Simulation summary

We ran EAM (force field) on Cu₄PtPdCo₂ [P4mm] and found that its cell volume (8 atoms) is 98.96 Å³.
We ran rev-vdW-DF2 on TiHf₂S₄Se₂ [C2/m] and found that its cell volume is 395.0 Å³, its number of formula units Z is 2 and its volume per atom is 21.94 Å³.
We ran r2SCAN+rVV10 on Mo₂WNb [P4/mmm] and found that its volume of the conventional unit cell is 64.65 Å³ and its number of formula units Z is 1.
We ran DFT-PBEsol on MoNb2W3 [P4/mmm] and found that its conventional cell volume is 96.86 Å³ and its number of atoms in the cell is 6.
When IrTa [P4/mmm] is calculated with DFT-PBE, the cell volume V (Z = 1) is 32.22 Å³ and the volume per atom is 16.11 Å³.
When Al₂Rh₄FeAg [P4/mmm] is calculated with DFT-r2SCAN, the unit cell volume (Z = 1) is 111.0 Å³ and the volume per atom is 13.87 Å³.
When AlZn₄Cu₂Si [P6̄m2] is calculated with DFT-r2SCAN, the cell volume V (8 atoms) is 114.2 Å³.
When Al₂In₂NSb₃ [P3m1] is calculated with DFT (LDA), the volume of the unit cell is 209.6 Å³, the number of atoms in the cell is 8 and the volume per atom is 26.20 Å³.
When TaNbC₂ [P4/mmm] is calculated with DFT-PBE, the conventional cell volume is 44.97 Å³, the number of formula units Z is 1 and the volume per atom is 11.24 Å³.
When V₂YGdO₈ [I4̄m2] is calculated with PBE+U, the unit-cell volume (24 atoms) is 336.7 Å³.
When Al₂AsSb [P4̄m2] is calculated with DFT-PBEsol, the unit-cell volume is 104.0 Å³ and the number of formula units Z is 1.
We ran SevenNet-0 (machine-learned potential) on β-gallium oxide and found that its cell volume V is 219.2 Å³, its number of atoms in the cell is 20 and its volume per atom is 10.96 Å³.
We ran DFT-r2SCAN on Ta2Ru5B2P [P4/mbm] and found that its unit-cell volume (Z = 2) is 247.4 Å³ and its volume per atom is 12.37 Å³.
When NaBrF₆ [C2/m] is calculated with r2SCAN+rVV10, the unit cell volume (Z = 2) is 220.3 Å³.
We ran PET-OMat-S (machine-learned potential) on TiZrO4 [R-3m] and found that its volume of the unit cell (hexagonal axes) is 371.5 Å³ and its number of formula units Z is 6.
We ran DFT-PBEsol on ordered ZnSe₀.₅S₀.₅ [P4̄m2] and found that its unit cell volume is 83.13 Å³ and its number of atoms in the cell is 4.
We ran DFT-PBEsol on Zn₂CuP₂O₈ [P1̄] and found that its conventional cell volume is 144.9 Å³ and its number of formula units Z is 1.
When CoCaSi [P4/nmm] is calculated with DFT-r2SCAN, the cell volume V (6 atoms) is 114.8 Å³ and the volume per atom is 19.14 Å³.
We ran PET-OMAD-S (machine-learned potential) on Zr₃CN [R3c] and found that its conventional cell volume (hexagonal axes, 30 atoms) is 436.1 Å³ and its volume per atom is 14.54 Å³.
We ran PET-OMat-S+D3(BJ) (machine-learned potential) on rhodium diantimonide [P2₁/c] and found that its cell volume is 260.6 Å³ and its number of atoms in the cell is 12.
When Pt₂Si₃ [P6₃/mmc] is calculated with rev-vdW-DF2, the unit cell volume is 162.3 Å³, the number of formula units Z is 2 and the volume per atom is 16.23 Å³.
When calcium pyrotantalate [Fd3̄m] is calculated with vdW-DF-cx, the conventional cell volume (Z = 8) is 1133 Å³.
We ran DFT-r2SCAN on Cu3Au-type SnPt₃ and found that its unit cell volume is 65.44 Å³ and its number of atoms in the cell is 4.
When ZrCl2 [Fmm2] is calculated with vdW-DF2, the volume of the unit cell (Z = 4) is 285.9 Å³.